DFT results

formula  space group  case  theory  percentage ratio of third-order to harmonic forces under classical thermal sampling  100 × τ_4ph⁻¹/τ_total⁻¹ for heat-carrying modes  percentage of lattice thermal conductivity from wave-like tunnelling
α-TiNI  Pmmn  at a temperature of 600 K  r2SCAN+rVV10  21  16  4
monoclinic BaAgBiSe3  P21/m  at a temperature of 300 K  r2SCAN+rVV10  24  10  19